First-principles data

Within PBE, AlCu in R-3m is found to have a conventional cell volume (hexagonal axes, 6 atoms) of 82.40 Å³ and a volume per atom of 13.73 Å³.